compound; space group; system; theory; defect formation energy at mid-gap under the most favorable growth conditions [eV]
Zn2SnSiN4; Pna21; Al on Si's site; the study of a defect (r2SCAN+rVV10, against HSE06's band edges, with one trapped carrier's self-interaction removed); 0.67